{"compound": "CaAgAu2Ga2", "space_group": "P-3m1", "method": "DFT-r2SCAN", "lightness in the CIE L*a*b* color space": 84, "a* coordinate in CIELAB color space": -4, "b*": 6, "colour coordinate C* (CIELAB)": 8}